Computed values

compound, symmetry, method, result
triclinic KNp6O18, "P1, triclinic", r²SCAN+U, volume of the conventional unit cell 451.2 Å³; number of atoms in the cell 25
fluorite-type Cl2Sr, -, PBEsol, cell volume V 331.0 Å³; number of atoms in the cell 12